Calculated properties

When hexagonal Ti₃AlB₄ in No. 187 is calculated with r²SCAN+rVV10, harmonic, the band-edge frequency ratio f_upper/f_lower of the first phononic bandgap calculated with r2SCAN (1 if no gap exists) is 1.29, the E_ZPE (r2SCAN) is 89.4 meV atom⁻¹ and the r2SCAN vibrational entropy at 298 K is 102.4 J/(mol K).
When ilmenite-type CuVO₃ in No. 148 (element: Cu) is calculated with r²SCAN, harmonic, the band-edge frequency ratio f_upper/f_lower of the first phononic bandgap calculated with r2SCAN (1 if no gap exists) is 1.04, the E_ZPE (r2SCAN) is 65.6 meV atom⁻¹, the r2SCAN vibrational entropy at 298 K is 98.0 J/(mol K), the copper phonon band centre ω_av (r2SCAN) is 141 1/cm, the r²SCAN average force constant of copper is 86 N/m and the r2SCAN rms vibrational amplitude of Cu per Cartesian direction at 0 K is 0.0462 Å.
When hexagonal Be₃ScN₃ in No. 194 is calculated with r²SCAN, harmonic, the band-edge frequency ratio f_upper/f_lower of the first phononic bandgap calculated with r2SCAN (1 if no gap exists) is 1, the E_ZPE (r2SCAN) is 98.5 meV atom⁻¹ and the r2SCAN vibrational entropy at 298 K is 71.4 J/(mol K).
When tetragonal silicon(IV) oxide (SiO₂) in No. 122 is calculated with r²SCAN, harmonic, the band-edge frequency ratio f_upper/f_lower of the first phononic bandgap calculated with r2SCAN (1 if no gap exists) is 1.07, the E_ZPE (r2SCAN) is 105.6 meV atom⁻¹ and the r2SCAN vibrational entropy at 298 K is 41.7 J/(mol K). Experiment gives SiO2 (crII) a standard entropy of 41.46 J/(mol K) (298.15 K, crystalline, low-temperature phase).
We ran r²SCAN, harmonic on cubic AcAlO₃ in No. 221 and found that its band-edge frequency ratio f_upper/f_lower of the first phononic bandgap calculated with r2SCAN (1 if no gap exists) is 1, its E_ZPE (r2SCAN) is 66.7 meV atom⁻¹, its r2SCAN vibrational entropy at 298 K is 94.0 J/(mol K) and its r2SCAN octahedral tilt mode frequency (negative if imaginary) is 143 1/cm.
We ran r²SCAN+rVV10, harmonic on orthorhombic Ba₂Nb₂O₇ in No. 36 and found that its band-edge frequency ratio f_upper/f_lower of the first phononic bandgap calculated with r2SCAN (1 if no gap exists) is 1.04, its E_ZPE (r2SCAN) is 60.3 meV atom⁻¹ and its r2SCAN vibrational entropy at 298 K is 252 J/(mol K).
We ran r²SCAN, harmonic on NbO(PO4) in P4/n and found that its band-edge frequency ratio f_upper/f_lower of the first phononic bandgap calculated with r2SCAN (1 if no gap exists) is 1.12, its E_ZPE (r2SCAN) is 91.4 meV atom⁻¹ and its r2SCAN vibrational entropy at 298 K is 109.9 J/(mol K).
When monoclinic ordered ZnZr₀.₉₃₇₅Ti₀.₀₆₂₅N₂ in No. 6 is calculated with r²SCAN, harmonic, the band-edge frequency ratio f_upper/f_lower of the first phononic bandgap calculated with r2SCAN (1 if no gap exists) is 1.03, the E_ZPE (r2SCAN) is 65.6 meV atom⁻¹ and the r2SCAN vibrational entropy at 298 K is 82.0 J/(mol K).
We ran r²SCAN, harmonic on orthorhombic ordered CaTa₀.₅Nb₀.₅O₂F in No. 28 and found that its band-edge frequency ratio f_upper/f_lower of the first phononic bandgap calculated with r2SCAN (1 if no gap exists) is 1, its E_ZPE (r2SCAN) is 63.2 meV atom⁻¹ and its r2SCAN vibrational entropy at 298 K is 91.5 J/(mol K).
When rhombohedral TaCu₃Po₃Se in No. 160 is calculated with r²SCAN, harmonic, the band-edge frequency ratio f_upper/f_lower of the first phononic bandgap calculated with r2SCAN (1 if no gap exists) is 1.07, the E_ZPE (r2SCAN) is 22.1 meV atom⁻¹ and the r2SCAN vibrational entropy at 298 K is 344.0 J/(mol K).
We ran r²SCAN, harmonic on trigonal CaBAsO₅ in No. 144 and found that its band-edge frequency ratio f_upper/f_lower of the first phononic bandgap calculated with r2SCAN (1 if no gap exists) is 1.03, its E_ZPE (r2SCAN) is 89.9 meV atom⁻¹ and its r2SCAN vibrational entropy at 298 K is 131.2 J/(mol K).
We ran r²SCAN, harmonic on trigonal Os₁₁IrSi₁₂ in No. 143 and found that its band-edge frequency ratio f_upper/f_lower of the first phononic bandgap calculated with r2SCAN (1 if no gap exists) is 1.27, its E_ZPE (r2SCAN) is 46.2 meV atom⁻¹ and its r2SCAN vibrational entropy at 298 K is 643 J/(mol K).
When orthorhombic tungsten(V) oxide (W₂O₅) in No. 65 is calculated with r²SCAN, harmonic, the band-edge frequency ratio f_upper/f_lower of the first phononic bandgap calculated with r2SCAN (1 if no gap exists) is 1, the E_ZPE (r2SCAN) is 72.7 meV atom⁻¹ and the r2SCAN vibrational entropy at 298 K is 123.2 J/(mol K).
When Ba4Nb2O9 in P321 is calculated with r²SCAN, harmonic, the band-edge frequency ratio f_upper/f_lower of the first phononic bandgap calculated with r2SCAN (1 if no gap exists) is 1.03, the E_ZPE (r2SCAN) is 53.1 meV atom⁻¹ and the r2SCAN vibrational entropy at 298 K is 393 J/(mol K).
When orthorhombic Ti₃Ni₁₁H₂ in No. 65 is calculated with r²SCAN, harmonic, the band-edge frequency ratio f_upper/f_lower of the first phononic bandgap calculated with r2SCAN (1 if no gap exists) is 2.08, the E_ZPE (r2SCAN) is 50.9 meV atom⁻¹, the r2SCAN vibrational entropy at 298 K is 382 J/(mol K) and the volumetric lattice heat capacity C_V/V at 298 K from r2SCAN harmonic phonons is 3.48 MJ/(m³·K).
When monoclinic magnesium metaborate (MgB₂O₄) in No. 15 is calculated with r²SCAN+rVV10, harmonic, the band-edge frequency ratio f_upper/f_lower of the first phononic bandgap calculated with r2SCAN (1 if no gap exists) is 1, the E_ZPE (r2SCAN) is 116.8 meV atom⁻¹ and the r2SCAN vibrational entropy at 298 K is 62.3 J/(mol K).